Simulation summary

Cd5S4Te (I-4m2) by r²SCAN → cell volume per atom 27.2 A^3/atom
tetragonal RhAl₄ (I4/m) by MACE-MPA-0 (machine-learned potential) → cell volume per atom 14.9 A^3/atom